r2SCAN+rVV10 shifted to the HSE06 gap gives SnGeO3 (space group R-3) a direct-transition absorption onset at α = 1 × 10⁴ cm⁻¹ of 3.94 eV, a theoretical offset of the absorption onset above the band gap of 1.13 eV, a direct-transition absorption onset at α = 10 × 10⁴ cm⁻¹ of 4.02 eV, an optical absorption coefficient for vertical transitions at a wavelength of 589 nm of 0.00 per μm and an ideal solar cell efficiency for a 0.5 μm thick absorber with direct absorption only of 0.0 %. r2SCAN shifted to the HSE06 gap predicts that SrLaZnRuO6 (space group Pc, no. 7) has a direct-transition absorption onset at α = 1 × 10⁴ cm⁻¹ of 2.82 eV, a theoretical offset of the absorption onset above the band gap of 0.06 eV, a direct-transition absorption onset at α = 10 × 10⁴ cm⁻¹ of 2.97 eV, an optical absorption coefficient for vertical transitions at a wavelength of 589 nm of 0.00 per μm and an ideal solar cell efficiency for a 0.5 μm thick absorber with direct absorption only of 6.7 %. r2SCAN shifted to the HSE06 gap predicts that Al2VO4(OH)3 (space group C2/m, no. 12) has a direct-transition absorption onset at α = 1 × 10⁴ cm⁻¹ of 5.26 eV, a theoretical offset of the absorption onset above the band gap of 0.07 eV, a direct-transition absorption onset at α = 10 × 10⁴ cm⁻¹ of 5.41 eV, an optical absorption coefficient for vertical transitions at a wavelength of 589 nm of 0.00 per μm and an ideal solar cell efficiency for a 0.5 μm thick absorber with direct absorption only of 0.0 %. r2SCAN+rVV10 shifted to the HSE06 gap predicts that Mg3Si2O5(OH)4 (space group P31m) has a direct-transition absorption onset at α = 1 × 10⁴ cm⁻¹ of 6.32 eV, a theoretical offset of the absorption onset above the band gap of 0.04 eV, a direct-transition absorption onset at α = 10 × 10⁴ cm⁻¹ of 8.76 eV, an optical absorption coefficient for vertical transitions at a wavelength of 589 nm of 0.00 per μm and an ideal solar cell efficiency for a 0.5 μm thick absorber with direct absorption only of 0.0 %. r2SCAN+rVV10 shifted to the HSE06 gap gives GaSeCl (space group Pmn21) a direct-transition absorption onset at α = 1 × 10⁴ cm⁻¹ of 3.89 eV, a theoretical offset of the absorption onset above the band gap of 0.05 eV, a direct-transition absorption onset at α = 10 × 10⁴ cm⁻¹ of 4.23 eV, an optical absorption coefficient for vertical transitions at a wavelength of 589 nm of 0.00 per μm and an ideal solar cell efficiency for a 0.5 μm thick absorber with direct absorption only of 0.1 %. r2SCAN+rVV10 shifted to the HSE06 gap gives C19H16AuClN2 (space group Cc, no. 9) a direct-transition absorption onset at α = 1 × 10⁴ cm⁻¹ of 3.94 eV, a theoretical offset of the absorption onset above the band gap of 0.25 eV, a direct-transition absorption onset at α = 10 × 10⁴ cm⁻¹ of 3.97 eV, an optical absorption coefficient for vertical transitions at a wavelength of 589 nm of 0.00 per μm and an ideal solar cell efficiency for a 0.5 μm thick absorber with direct absorption only of 0.1 %. r2SCAN shifted to the HSE06 gap gives Sr4Zr3O10 (space group I4/mmm, no. 139) a direct-transition absorption onset at α = 1 × 10⁴ cm⁻¹ of 5.47 eV, a theoretical offset of the absorption onset above the band gap of 0.70 eV, a direct-transition absorption onset at α = 10 × 10⁴ cm⁻¹ of 5.84 eV, an optical absorption coefficient for vertical transitions at a wavelength of 589 nm of 0.00 per μm and an ideal solar cell efficiency for a 0.5 μm thick absorber with direct absorption only of 0.0 %. r2SCAN+rVV10 shifted to the HSE06 gap gives C16H12CdN6O4 (space group C2/c, no. 15) a direct-transition absorption onset at α = 1 × 10⁴ cm⁻¹ of 3.15 eV, a theoretical offset of the absorption onset above the band gap of 0.00 eV, a direct-transition absorption onset at α = 10 × 10⁴ cm⁻¹ of 3.18 eV, an optical absorption coefficient for vertical transitions at a wavelength of 589 nm of 0.00 per μm and an ideal solar cell efficiency for a 0.5 μm thick absorber with direct absorption only of 3.1 %. r2SCAN shifted to the HSE06 gap predicts that NbVO5 (space group P2_1/c, no. 14) has a direct-transition absorption onset at α = 1 × 10⁴ cm⁻¹ of 3.68 eV, a theoretical offset of the absorption onset above the band gap of 0.30 eV, a direct-transition absorption onset at α = 10 × 10⁴ cm⁻¹ of 4.01 eV, an optical absorption coefficient for vertical transitions at a wavelength of 589 nm of 0.00 per μm and an ideal solar cell efficiency for a 0.5 μm thick absorber with direct absorption only of 0.8 %. r2SCAN+rVV10 shifted to the HSE06 gap predicts that NaAg2SbCl6 (space group R3, no. 146) has a direct-transition absorption onset at α = 1 × 10⁴ cm⁻¹ of 4.21 eV, a theoretical offset of the absorption onset above the band gap of 0.13 eV, a direct-transition absorption onset at α = 10 × 10⁴ cm⁻¹ of 4.37 eV, an optical absorption coefficient for vertical transitions at a wavelength of 589 nm of 0.00 per μm and an ideal solar cell efficiency for a 0.5 μm thick absorber with direct absorption only of 0.0 %. r2SCAN+U shifted to the HSE06 gap gives Ca5Co2Sc2O12 (space group C2, no. 5) a direct-transition absorption onset at α = 1 × 10⁴ cm⁻¹ of 3.24 eV, a theoretical offset of the absorption onset above the band gap of 0.12 eV, a direct-transition absorption onset at α = 10 × 10⁴ cm⁻¹ of 3.58 eV, an optical absorption coefficient for vertical transitions at a wavelength of 589 nm of 0.00 per μm and an ideal solar cell efficiency for a 0.5 μm thick absorber with direct absorption only of 2.6 %. r2SCAN+rVV10 shifted to the HSE06 gap predicts that C16H17NSi (space group P2_1/m, no. 11) has a direct-transition absorption onset at α = 1 × 10⁴ cm⁻¹ of 3.83 eV, a theoretical offset of the absorption onset above the band gap of 0.13 eV, a direct-transition absorption onset at α = 10 × 10⁴ cm⁻¹ of 3.91 eV, an optical absorption coefficient for vertical transitions at a wavelength of 589 nm of 0.00 per μm and an ideal solar cell efficiency for a 0.5 μm thick absorber with direct absorption only of 0.2 %. r2SCAN+U shifted to the HSE06 gap predicts that GdMnTeO6 (space group C2/c, no. 15) has a direct-transition absorption onset at α = 1 × 10⁴ cm⁻¹ of 3.02 eV, a theoretical offset of the absorption onset above the band gap of 0.17 eV, a direct-transition absorption onset at α = 10 × 10⁴ cm⁻¹ of 4.72 eV, an optical absorption coefficient for vertical transitions at a wavelength of 589 nm of 0.00 per μm and an ideal solar cell efficiency for a 0.5 μm thick absorber with direct absorption only of 3.5 %. r2SCAN shifted to the HSE06 gap predicts that Cu4O(SeO3)3 (space group P-1, no. 2) has a direct-transition absorption onset at α = 1 × 10⁴ cm⁻¹ of 3.29 eV, a theoretical offset of the absorption onset above the band gap of 0.06 eV, a direct-transition absorption onset at α = 10 × 10⁴ cm⁻¹ of 3.47 eV, an optical absorption coefficient for vertical transitions at a wavelength of 589 nm of 0.00 per μm and an ideal solar cell efficiency for a 0.5 μm thick absorber with direct absorption only of 2.2 %. r2SCAN shifted to the HSE06 gap predicts that NaAl11O17 (sodium beta-alumina) (space group R3m, no. 160) has a direct-transition absorption onset at α = 1 × 10⁴ cm⁻¹ of 7.08 eV, a theoretical offset of the absorption onset above the band gap of 0.71 eV, a direct-transition absorption onset at α = 10 × 10⁴ cm⁻¹ of 7.58 eV, an optical absorption coefficient for vertical transitions at a wavelength of 589 nm of 0.00 per μm and an ideal solar cell efficiency for a 0.5 μm thick absorber with direct absorption only of 0.0 %. r2SCAN+rVV10 shifted to the HSE06 gap predicts that C7H8AuBrN2 (space group P-1, no. 2) has a direct-transition absorption onset at α = 1 × 10⁴ cm⁻¹ of 4.26 eV, a theoretical offset of the absorption onset above the band gap of 0.07 eV, a direct-transition absorption onset at α = 10 × 10⁴ cm⁻¹ of 4.33 eV, an optical absorption coefficient for vertical transitions at a wavelength of 589 nm of 0.00 per μm and an ideal solar cell efficiency for a 0.5 μm thick absorber with direct absorption only of 0.0 %. r2SCAN shifted to the HSE06 gap predicts that NaLiCu2Cl4 (space group I-42m, no. 121) has a direct-transition absorption onset at α = 1 × 10⁴ cm⁻¹ of 3.55 eV, a theoretical offset of the absorption onset above the band gap of 0.04 eV, a direct-transition absorption onset at α = 10 × 10⁴ cm⁻¹ of 5.34 eV, an optical absorption coefficient for vertical transitions at a wavelength of 589 nm of 0.00 per μm and an ideal solar cell efficiency for a 0.5 μm thick absorber with direct absorption only of 1.0 %. r2SCAN shifted to the HSE06 gap gives NpF4 (neptunium tetrafluoride) (space group C2/c, no. 15) a direct-transition absorption onset at α = 1 × 10⁴ cm⁻¹ of 3.91 eV, a theoretical offset of the absorption onset above the band gap of 0.02 eV, a direct-transition absorption onset at α = 10 × 10⁴ cm⁻¹ of 6.79 eV, an optical absorption coefficient for vertical transitions at a wavelength of 589 nm of 0.00 per μm and an ideal solar cell efficiency for a 0.5 μm thick absorber with direct absorption only of 0.1 %. r2SCAN+U+rVV10 shifted to the HSE06 gap predicts that K2CoI4 (space group P21/m) has a direct-transition absorption onset at α = 1 × 10⁴ cm⁻¹ of 3.50 eV, a theoretical offset of the absorption onset above the band gap of 0.13 eV, a direct-transition absorption onset at α = 10 × 10⁴ cm⁻¹ of 3.76 eV, an optical absorption coefficient for vertical transitions at a wavelength of 589 nm of 0.00 per μm and an ideal solar cell efficiency for a 0.5 μm thick absorber with direct absorption only of 1.3 %. r2SCAN+rVV10 shifted to the HSE06 gap gives C17H20N2 (space group P2_1, no. 4) a direct-transition absorption onset at α = 1 × 10⁴ cm⁻¹ of 3.53 eV, a theoretical offset of the absorption onset above the band gap of 0.04 eV, a direct-transition absorption onset at α = 10 × 10⁴ cm⁻¹ of 3.53 eV, an optical absorption coefficient for vertical transitions at a wavelength of 589 nm of 0.00 per μm and an ideal solar cell efficiency for a 0.5 μm thick absorber with direct absorption only of 1.1 %. r2SCAN+U shifted to the HSE06 gap gives CuNiF4 (space group P21/c) a direct-transition absorption onset at α = 1 × 10⁴ cm⁻¹ of 4.55 eV, a theoretical offset of the absorption onset above the band gap of 0.10 eV, a direct-transition absorption onset at α = 10 × 10⁴ cm⁻¹ of 6.06 eV, an optical absorption coefficient for vertical transitions at a wavelength of 589 nm of 0.00 per μm and an ideal solar cell efficiency for a 0.5 μm thick absorber with direct absorption only of 0.0 %. r2SCAN shifted to the HSE06 gap gives Ca3WO5Cl2 (space group Pnma, no. 62) a direct-transition absorption onset at α = 1 × 10⁴ cm⁻¹ of 5.34 eV, a theoretical offset of the absorption onset above the band gap of 0.29 eV, a direct-transition absorption onset at α = 10 × 10⁴ cm⁻¹ of 5.59 eV, an optical absorption coefficient for vertical transitions at a wavelength of 589 nm of 0.00 per μm and an ideal solar cell efficiency for a 0.5 μm thick absorber with direct absorption only of 0.0 %. r2SCAN shifted to the HSE06 gap predicts that TbErAc2O6 (space group P2_1/c, no. 14) (remark: 4f levels left out) has a direct-transition absorption onset at α = 1 × 10⁴ cm⁻¹ of 5.96 eV, a theoretical offset of the absorption onset above the band gap of 0.19 eV, a direct-transition absorption onset at α = 10 × 10⁴ cm⁻¹ of 6.55 eV, an optical absorption coefficient for vertical transitions at a wavelength of 589 nm of 0.00 per μm and an ideal solar cell efficiency for a 0.5 μm thick absorber with direct absorption only of 0.0 %. r2SCAN+rVV10 shifted to the HSE06 gap gives pentahydrite (MgSO4·5H2O) a direct-transition absorption onset at α = 1 × 10⁴ cm⁻¹ of 8.20 eV, a theoretical offset of the absorption onset above the band gap of 1.10 eV, a direct-transition absorption onset at α = 10 × 10⁴ cm⁻¹ of 9.12 eV, an optical absorption coefficient for vertical transitions at a wavelength of 589 nm of 0.00 per μm and an ideal solar cell efficiency for a 0.5 μm thick absorber with direct absorption only of 0.0 %.